First-principles data

formula; space group; functional; spin polarisation near the Fermi level [%]; largest spin moment on one atom [μB]
CoNi3Cu3; I4mm, #107; DFT-PBEsol; -67.21; 1.611